Task: estimate the r²SCAN+rVV10 with dielectric-dependent hybrid r²SCAN band edges result for I-42d AgInSe2(103) on I-42d CuGaTe2(103), fit 2 (remark: not checked against measurements).
Answer: valence band offset (film relative to the substrate) -0.85 eV and conduction band offset (film relative to the substrate) -0.94 eV

Q: What does DFT (r2SCAN) give for KTl(SeH)2 (space group I4/m, no. 87)?
A: The energy offset between the first and second valence bands is 0.14 eV.